Computed values

With r²SCAN+rVV10, we obtain for Fr4CrTe4 (I-42m) a largest sphere-integrated spin magnetic moment of 2.54 μ_B.

Calculations on MoOSeCl7 (P-1) with r²SCAN+U+rVV10 yield a largest sphere-integrated spin magnetic moment of 0.39 μ_B.

Calculations on LiIrF5 (C2/c) with r2SCAN yield a largest sphere-integrated spin magnetic moment of 0.50 μ_B and an energy of the lowest competing magnetic order relative to the lowest altermagnetic order of -0.5 meV per magnetic atom.

With r²SCAN+U, we obtain for K4U3NpO12 (Im-3m) a largest sphere-integrated spin magnetic moment of 1.88 μ_B.

Calculations on CeYbSe₃ (cerium ytterbium selenide) (Cmcm) with r²SCAN+rVV10 yield a largest sphere-integrated spin magnetic moment of 0.74 μ_B.

With r²SCAN+U, we obtain for Ca₂MnNbO₆ (calcium manganese niobium oxide) (P2₁/m) a largest sphere-integrated spin magnetic moment of 3.38 μ_B and an energy of the lowest competing magnetic order relative to the lowest altermagnetic order of -17 meV per magnetic atom.

With r2SCAN, we obtain for Ba2MnZn2As2O2 (I4/mmm) a largest sphere-integrated spin magnetic moment of 3.99 μ_B.

Calculations on Tl₂ScPuS₄ (thallium scandium plutonium sulfide) (P2/m) with r²SCAN+rVV10 yield a largest sphere-integrated spin magnetic moment of 4.67 μ_B.

With r2SCAN, we obtain for TiNbGe (titanium niobium germanide) (P4/nmm) a largest sphere-integrated spin magnetic moment of 0.43 μ_B.

With r²SCAN+U, we obtain for LiCoAlF₆ (lithium cobalt aluminum fluoride) (P4₂nm) a largest sphere-integrated spin magnetic moment of 2.65 μ_B and an energy of the lowest competing magnetic order relative to the lowest altermagnetic order of -0.5 meV per magnetic atom.

With r2SCAN, we obtain for YCoSn (C2/m) a largest sphere-integrated spin magnetic moment of 0.66 μ_B.

With r2SCAN, we obtain for Sr₂Ag₂NpS₅ (strontium silver neptunium sulfide) (C2/m) a largest sphere-integrated spin magnetic moment of 2.98 μ_B.